Calculated properties

We ran r²SCAN+rVV10 on cubic double perovskite strontium aluminum niobate and found that its volume of the unit cell is 468.8 Å³ and its number of atoms in the cell is 40.

We ran GGA-PBEsol on triclinic Bi2Te3S (space group No. 1) and found that its volume of the unit cell is 195.3 Å³ and its number of formula units Z is 1.

We ran GGA-PBEsol on cubic ZnIn2S4 (space group Fd-3m) and found that its volume of the unit cell (Z = 8) is 1184 Å³.

When orthorhombic MgFePdPt (space group No. 25) is calculated with GGA-PBEsol, the volume of the unit cell (16 atoms) is 230.4 Å³.

When rhombohedral Hf3SiO8 (space group No. 148) is calculated with GGA-PBEsol, the volume of the unit cell (hexagonal axes, 36 atoms) is 366.9 Å³.

We ran r²SCAN on monoclinic RbBe4As2P (space group No. 12) and found that its volume of the unit cell is 277.2 Å³ and its number of formula units Z is 2.

When CaH2F4 (space group Fddd) is calculated with GGA-PBEsol, the volume of the unit cell (Z = 8) is 591.6 Å³ and the volume per atom is 10.56 Å³.

When tetragonal Cs2LiSbBr6 (space group No. 123) is calculated with SevenNet-0 (machine-learned potential), the volume of the unit cell is 374.8 Å³, the number of atoms in the cell is 10 and the volume per atom is 37.48 Å³.

When rhombohedral BaHfTe3 (space group No. 167) is calculated with r²SCAN, the volume of the unit cell (hexagonal axes, 30 atoms) is 1054 Å³.

When tetragonal La2BiSb (space group No. 123) is calculated with PET-OMAD-S (machine-learned potential), the volume of the unit cell (4 atoms) is 140.1 Å³ and the volume per atom is 35.02 Å³.

We ran r²SCAN on rhombohedral copper(II) hexafluorosilicate (space group No. 148) and found that its volume of the unit cell (hexagonal axes) is 258.8 Å³ and its number of formula units Z is 3.

We ran rVV10 on tetragonal KAg2SbS4 (space group No. 121) and found that its volume of the unit cell is 411.7 Å³ and its number of formula units Z is 2.